r²SCAN predicts that Mg2Ni3Ga (R-3m) has a N(E_F) of 0.38 per eV per atom.
r²SCAN predicts that Zr3Zn3Ga (Imm2, #44) has a N(E_F) of 0.66 per eV per atom.
r²SCAN predicts that Ta3W (Pm-3n, #223) has a N(E_F) of 1.22 per eV per atom.
r²SCAN predicts that Chevrel-type CdMo6S8 has a N(E_F) of 0.61 per eV per atom.
r²SCAN predicts that ordered Ba0.5Sr0.5AgZn (P-3m1, #164) has a N(E_F) of 0.57 per eV per atom.
r²SCAN gives Ca4ZnIn2 (R-3m, #166) a N(E_F) of 0.78 per eV per atom.
r²SCAN gives MgTiPd14 (P4/mmm, #123) a N(E_F) of 0.91 per eV per atom.
r²SCAN predicts that Rh3IrB3 (R-3, #148) has a N(E_F) of 0.44 per eV per atom.